{"compound": "orthorhombic CuYO3", "space_group": "Pnma, no. 62", "system": "temperature: 300 K", "method": "DFT (r2SCAN)", "median speed (heat carriers along the worst direction) [km/s]": 2.2, "median lifetime (heat carriers along the worst direction) [ps]": 13}
{"compound": "rhombohedral Al4CdAs4S", "space_group": "R3m, no. 160", "system": "temperature: 600 K", "method": "DFT (r2SCAN)", "median speed (heat carriers along the best direction) [km/s]": 1.9, "median lifetime (heat carriers along the best direction) [ps]": 13}
{"compound": "Zn4P6N12S", "space_group": "I-43m", "system": "at 300 K", "method": "DFT (r2SCAN)", "median speed (heat carriers) [km/s]": 4.1}
{"compound": "monoclinic MoCr3Se8", "space_group": "Pm, no. 6", "system": "temperature: 300 K", "method": "r2SCAN+rVV10", "median speed (heat carriers along the best direction) [km/s]": 2.3, "median lifetime (heat carriers along the best direction) [ps]": 27}
{"compound": "alpha-MoO3", "space_group": "Pnma, no. 62", "system": "temperature: 300 K", "method": "r2SCAN+rVV10", "median speed (heat carriers along the best direction) [km/s]": 2.9, "median lifetime (heat carriers along the best direction) [ps]": 5.1}
{"compound": "2H-MoSe2", "space_group": "P63/mmc", "system": "at 600 K", "method": "r2SCAN+rVV10", "median speed (heat carriers along the worst direction) [km/s]": 1.3, "median lifetime (heat carriers along the worst direction) [ps]": 46}
{"compound": "InSiSe3", "space_group": "P-31m", "system": "at 300 K", "method": "r2SCAN+rVV10", "median speed (heat carriers along the best direction) [km/s]": 2.1, "median lifetime (heat carriers along the best direction) [ps]": 16}
{"compound": "monoclinic Pt3Mg2O8", "space_group": "C2/m, no. 12", "system": "temperature: 600 K", "method": "DFT (r2SCAN)", "median speed (heat carriers along the best direction) [km/s]": 2.6, "median lifetime (heat carriers along the best direction) [ps]": 14}
{"compound": "monoclinic Bi3LaS6", "space_group": "P21/m, no. 11", "system": "temperature: 300 K", "method": "r2SCAN+rVV10", "median speed (heat carriers along the best direction) [km/s]": 1.3, "median lifetime (heat carriers along the best direction) [ps]": 8.6}
{"compound": "trigonal BaSi4O9", "space_group": "P321, no. 150", "system": "temperature: 300 K", "method": "DFT (r2SCAN)", "median speed (heat carriers along the worst direction) [km/s]": 2.1, "median lifetime (heat carriers along the worst direction) [ps]": 18}
{"compound": "orthorhombic NbCuK2S4", "space_group": "Fddd, no. 70", "system": "temperature: 300 K", "method": "r2SCAN+rVV10", "median speed (heat carriers along the best direction) [km/s]": 2.1, "median lifetime (heat carriers along the best direction) [ps]": 1.9}
{"compound": "orthorhombic SiSe", "space_group": "Cmc21, no. 36", "system": "temperature: 300 K", "method": "r2SCAN+rVV10", "median speed (heat carriers along the best direction) [km/s]": 3.0, "median lifetime (heat carriers along the best direction) [ps]": 13}
{"compound": "monoclinic V5Se4", "space_group": "C2/m, no. 12", "system": "temperature: 300 K", "method": "DFT (r2SCAN)", "median speed (heat carriers along the worst direction) [km/s]": 1.5, "median lifetime (heat carriers along the worst direction) [ps]": 17}
{"compound": "monoclinic SnSe", "space_group": "P21/m, no. 11", "system": "temperature: 300 K", "method": "r2SCAN+rVV10", "median speed (heat carriers along the best direction) [km/s]": 1.4, "median lifetime (heat carriers along the best direction) [ps]": 4.3}
{"compound": "tetragonal ZnNdSbO", "space_group": "P4/nmm, no. 129", "system": "temperature: 600 K", "method": "DFT (r2SCAN)", "median speed (heat carriers along the worst direction) [km/s]": 1.7, "median lifetime (heat carriers along the worst direction) [ps]": 13}
{"compound": "trigonal InGeSe3", "space_group": "P-31m, no. 162", "system": "temperature: 300 K", "method": "r2SCAN+rVV10", "median speed (heat carriers along the best direction) [km/s]": 1.9, "median lifetime (heat carriers along the best direction) [ps]": 16}
{"compound": "orthorhombic MgTe", "space_group": "Pmmn, no. 59", "system": "temperature: 300 K", "method": "r2SCAN+rVV10", "median speed (heat carriers along the best direction) [km/s]": 1.3, "median lifetime (heat carriers along the best direction) [ps]": 14}
{"compound": "monoclinic MnTe2S6", "space_group": "C2/m, no. 12", "system": "temperature: 300 K", "method": "r2SCAN+rVV10", "median speed (heat carriers along the worst direction) [km/s]": 1.2, "median lifetime (heat carriers along the worst direction) [ps]": 32}
{"compound": "triclinic CuPbAsO4", "space_group": "P-1, no. 2", "system": "temperature: 300 K", "method": "DFT (r2SCAN)", "median speed (heat carriers along the worst direction) [km/s]": 1.0, "median lifetime (heat carriers along the worst direction) [ps]": 10}
{"compound": "orthorhombic V2SiO5", "space_group": "Fddd, no. 70", "system": "temperature: 300 K", "method": "r2SCAN+U", "median speed (heat carriers along the worst direction) [km/s]": 2.8, "median lifetime (heat carriers along the worst direction) [ps]": 8.4}
{"compound": "Nb2NiSe2S4", "space_group": "C2/m", "system": "at 300 K", "method": "r2SCAN+rVV10", "median speed (heat carriers along the best direction) [km/s]": 2.9, "median lifetime (heat carriers along the best direction) [ps]": 21}
{"compound": "SnSe2", "space_group": "R-3m", "system": "at 300 K", "method": "r2SCAN+rVV10", "median speed (heat carriers along the worst direction) [km/s]": 1.4, "median lifetime (heat carriers along the worst direction) [ps]": 93}
{"compound": "BaC4O4", "space_group": "I4/mcm", "system": "at 600 K", "method": "DFT (r2SCAN)", "median speed (heat carriers) [km/s]": 2.4}
{"compound": "orthorhombic GeO", "space_group": "Pca21, no. 29", "system": "temperature: 600 K", "method": "r2SCAN+rVV10", "median speed (heat carriers along the best direction) [km/s]": 2.2, "median lifetime (heat carriers along the best direction) [ps]": 12}
{"compound": "orthorhombic Cr2CaO4", "space_group": "Pnma, no. 62", "system": "temperature: 600 K", "method": "r2SCAN+U", "median speed (heat carriers along the worst direction) [km/s]": 3.2, "median lifetime (heat carriers along the worst direction) [ps]": 4.3}
{"compound": "paralstonite BaCaC2O6", "system": "temperature: 300 K", "method": "DFT (r2SCAN)", "median speed (heat carriers) [km/s]": 2.6}
{"compound": "2H-MoS2", "system": "temperature: 600 K", "method": "r2SCAN+rVV10", "median speed (heat carriers along the best direction) [km/s]": 3.3, "median lifetime (heat carriers along the best direction) [ps]": 14}
{"compound": "trigonal AlGeSe3", "space_group": "P-31m, no. 162", "system": "temperature: 600 K", "method": "r2SCAN+rVV10", "median speed (heat carriers along the best direction) [km/s]": 2.5, "median lifetime (heat carriers along the best direction) [ps]": 8.8}
{"compound": "rhombohedral SnZnSbAs", "space_group": "R3m, no. 160", "system": "temperature: 300 K", "method": "r2SCAN+rVV10", "median speed (heat carriers along the worst direction) [km/s]": 1.2, "median lifetime (heat carriers along the worst direction) [ps]": 74}
{"compound": "trigonal InYSe3", "space_group": "P3m1, no. 156", "system": "temperature: 300 K", "method": "r2SCAN+rVV10", "median speed (heat carriers along the best direction) [km/s]": 1.5, "median lifetime (heat carriers along the best direction) [ps]": 21}
{"compound": "tetragonal Zn4CsAs3", "space_group": "P4/mmm, no. 123", "system": "temperature: 300 K", "method": "DFT (r2SCAN)", "median speed (heat carriers along the worst direction) [km/s]": 1.1, "median lifetime (heat carriers along the worst direction) [ps]": 13}
{"compound": "Sr3Al2N4", "space_group": "Pnna", "system": "at 600 K", "method": "DFT (r2SCAN)", "median speed (heat carriers along the best direction) [km/s]": 2.9, "median lifetime (heat carriers along the best direction) [ps]": 0.56}